Calculated properties

## Ta<sub>2</sub>O<sub>5</sub> in #63
CHGNet 0.3.0+D3(BJ) (machine-learned potential) results
volume of the unit cell (28 atoms): 398.2 Å³

## Mn<sub>2</sub>FeCoNi<sub>8</sub> in #69
GGA-PBEsol results
remark: not the ground state
volume of the unit cell (48 atoms): 506.1 Å³

## Pb2SnTiO6 in Pmm2
r²SCAN results
volume of the unit cell (10 atoms): 132.4 Å³

## ZrSSe in P3m1
LDA results
volume of the unit cell: 67.17 Å³
number of atoms in the cell: 3